Calculated properties

[r2SCAN] tetragonal YNiGa5 (#123): temperature coefficient of resistivity at 300 K = 0.35 % per K, electrical resistivity at 77 K = 3.0 uOhm cm, 8 nm wire resistivity at 300 K along the best of three axes = 25 uOhm cm, electronic mean free path λ at T = 300 K weighted by contribution to the current = 7.7 nm, τ_Drude (300 K) = 8.5 fs, carrier thermal conductivity at 300 K according to the Wiedemann–Franz law = 44 W/(m K)
[r2SCAN] tetragonal BaYSn2 (#123): cell volume per atom = 32.1 A^3/atom
[r2SCAN] monoclinic Rb2Bi2(SeO3)3F2 (#8): electron effective mass = 0.60 m₀
[r2SCAN+rVV10] Ba2Ge2Bi (P4/mbm): Ba 5p electron count per atom (filled states) = 6.0, band center ε_5p − EF of occupied Ba states = -13.59 eV, Ge 4s electron count per atom (filled states) = 1.7, band center ε_4s − EF of occupied Ge states = -7.75 eV, Ge 4p electron count per atom (filled states) = 3.3, band center ε_4p − EF of occupied Ge states = -1.77 eV
[LDA] hexagonal LaPdGa (#187), Pt incorporated on the Pd sublattice, 16.7% Pt doping: DOS near EF (about ±0.4 eV) = 0.758 states/eV per atom
[r2SCAN] Ba2CdTeO6 (R-3) (remark: doubtful): orientationally averaged effective hole mass (harmonic average) = 1.532 m₀
[r2SCAN+U] tetragonal LiFe(HPO3)2 (#122): θCW = -53 K
[PET-MAD-S 1.6 (machine-learned potential)] orthorhombic FrCs3I4 (#65), in the unit cell of FrCs3Br4 (remark: without LO-TO splitting): highest optical phonon frequency at Γ = 94 cm^-1
[r2SCAN] tetragonal HfNbGa6 (#123): L* (CIELAB colour) = 78, color coordinate a* = -1, b* = -5, C* value in CIELAB color space = 5
[r2SCAN] NaPdSnO4 (Imma): hole effective mass along a = 3.4 m₀, mh* (∥ b) = 11 m₀, hole effective mass along [001] = 21 m₀
[BEEF-vdW, with its ensemble's spread] alpha-P4S3: heat of formation = -0.17 eV per atom [expt.: formation enthalpy -0.2286 eV/atom (orthorhombic, 298 K)]
[r2SCAN] tetragonal Ca2Cu3ZnGa4 (#115): nearest-neighbour bond length d(Cu–Ga) = 2.42 Å, nearest-neighbour bond length d(Zn–Ga) = 2.50 Å, nearest-neighbour bond length d(Ca–Ga) = 3.15 Å
[r2SCAN] Mg3CdHf4Pt6 (Pm): unit-cell edge length a = 7.796 Å, unit-cell edge length b = 4.534 Å, c = 7.862 Å, density = 13.14 g/cc, mean NN distance = 2.716 Å, conventional-cell β = 109.7 deg
[SOGGA11] In5C3N (P63mc): calculated band gap Eg = 0.00 eV
[r2SCAN] orthorhombic Y2CoRu3P4 (#21), (001) biaxial strain, ε = +2%: unit-cell edge length a = 5.712 Å, unit-cell edge length b = 9.801 Å, c = 5.548 Å, density = 7.099 g/cc, mean NN distance = 2.456 Å, shortest bond length from Co to its first coordination sphere = 2.300 Å
[r2SCAN shifted to the HSE06 gap] BaCN2 (Pnma): refractive index na at 589 nm = 1.76, refractive index at 589 nm for light polarized along b = 1.66, c-axis refractive index at 589 nm = 2.12